Crystal & Symmetry & Functional & Cell volume [Å³] & Number of atoms in the cell & Volume per atom [Å³] \\
\hline
Al (aluminium) & I4$_{1}$/amd, tetragonal & r2SCAN & 75.07 & 4 & 18.77 \\